r2SCAN predicts that Ba3Ca3GaBi2 (P-62m) has a largest site-resolved magnetic moment of 0.08 μB, a Js of 0.03 T, a magnitude of the spin polarisation P at the Fermi energy of 94 % and an energy gain of the FM state over the most stable alternative spin configuration of 21 meV per magnetic atom.